DFT results

At the r2SCAN+rVV10 level, NbCeSrKO6 (F-43m) shows a magnetic moment of 0.00 μB/formula unit. At the DFT-HSE06 level, rhombohedral UCaO4 shows a magnetic moment of 0.00 μB/formula unit. At the DFT-r2SCAN level, PtCo (Pmma) shows a magnetic moment of 2.6 μB/formula unit. At the DFT-r2SCAN level, IrNiScSi2 (I-4m2) shows a magnetic moment of 0.00 μB/formula unit. According to r2SCAN+U, V2ZnO6 (Pbcn) has a magnetic moment of 0.00 μB/formula unit. According to r2SCAN+rVV10, NaLiO2 (P63/mmc) has a magnetic moment of 0.00 μB/formula unit. According to DFT (LDA), RuTiBa2O6 (P4/mmm) (remark: doubtful) has a magnetic moment of 0.00 μB/formula unit. At the SCAN level, Co2OS (R3m) shows a magnetic moment of 0.01 μB/formula unit. According to r2SCAN+rVV10, In2GaAs3 (I-4m2) has a magnetic moment of 0.00 μB/formula unit. According to DFT-r2SCAN, NiTiH (P4/mmm) has a magnetic moment of 1.27 μB/formula unit. According to DFT-r2SCAN, PdRhScSb (F-43m) has a magnetic moment of 0.00 μB/formula unit. At the DFT-r2SCAN level, Ca2AsO4Cl (Pbcm) shows a magnetic moment of 0.00 μB/formula unit. According to DFT-r2SCAN, Cu2NiIn (Pnma) has a magnetic moment of 0.00 μB/formula unit. According to HISS, CrEuO4 (I41/amd) has a magnetic moment of 7.00 μB/formula unit. At the DFT-r2SCAN level, CrZnAgF6 (P42nm) (remark: another spin order may be lower) shows a magnetic moment of 3.00 μB/formula unit. At the DFT-r2SCAN level, CaCu5-type Cu5Sr shows a magnetic moment of 0.00 μB/formula unit. According to DFT (LDA), Zr4N3Cl2 (P-3m1) has a magnetic moment of 0.00 μB/formula unit. According to DFT-PBEsol, In3Au2CoNi4 (Pm) (remark: another spin order may be lower) has a magnetic moment of 2.02 μB/formula unit.